Y2Se3 [#70], Se vacancy defect, atomic position 16e: 0.37, 0.12, 0.12 by r²SCAN+rVV10 with HSE06 band edges (remark: further charges may be stable) -> (+1/+2) defect level above the top of the valence band 1.37 eV, (+1/+2) defect level below the bottom of the conduction band 0.71 eV
NbS2, nanosheet, ΔL/L0 = +2% along the in-plane direction orthogonal to a shortest lattice vector, other dimensions clamped by WC (remark: without LO-TO splitting) -> highest Γ-point phonon frequency 394 cm⁻¹
SrF2(111)–Al3Sc(111) interface by r²SCAN+rVV10 with HSE06 band edges -> electron Schottky barrier 2.35 eV
BaCaBeSb2 [#36], +0.8% equibiaxial strain in (100) by DFT (r2SCAN) -> softest optical mode frequency at q = 0 (negative if unstable) 54.04 cm⁻¹
Rb3CePr2S6 [#12] by r²SCAN+rVV10 -> electron DOS effective mass 1.1 m₀, 300 K effective density of conduction-band states NC 2.7e+19 cm⁻³, separation between the lowest conduction band and the next one of the same spin 0.19 eV, energy distance to the bottom of the conduction band of opposite spin 0.05 eV, density-of-states mass md* for holes 19 m₀, valence-band effective DOS at room temperature 2e+21 cm⁻³
Sn2Te5 [#12], at T = 300 K by r²SCAN+rVV10 -> lattice thermal conductivity κL 0.93 W/mK, κL (isotopically pure) 0.94 W/mK, lattice thermal conductivity of a polycrystal with 100 nm grains 0.76 W/mK, lattice heat diffusivity 0.80 mm²/s, volumetric heat capacity at constant volume 1.16 MJ/(m³ K), Cv-weighted anharmonic phonon linewidth as % of frequency 4.1
sarcopside-type Ni3(PO4)2 [#14], (101) slab, outermost layer 2 O, subsurface P, from the bulk band edges by r²SCAN+U -> surface electron affinity χ 4.53 eV
AgP3S6 [#13] by r²SCAN+rVV10 (remark: has imaginary modes; without LO-TO splitting) -> highest Γ-point phonon frequency 655 cm⁻¹
HgSiF6 [#148] by DFT (r2SCAN) -> Bader volume averaged over Hg sites 17.8 Å³, Bader volume averaged over Si sites 2.3 Å³, Bader volume averaged over F sites 13.3 Å³
amorphous Si30.5Ta4.8Mg1.9O38.3N24.5 by DFT (r2SCAN) (remark: a learned potential made the glass) -> formation energy per atom -2.076 eV atom⁻¹
FeCo6Al5 [#65] by DFT (r2SCAN) -> rigidity modulus 121 GPa, Young's modulus (Y) 296 GPa, Poisson's ratio (μ) 0.23, volumetric mass density 6.60 g/cm^3, B 180 GPa, AU 0.59
Rb3Ac3UTe8 [R-3m] by r²SCAN+rVV10 -> E above hull 47 meV atom⁻¹, atomisation energy per atom 4.24 eV atom⁻¹, volumetric mass density 5.44 g/cm^3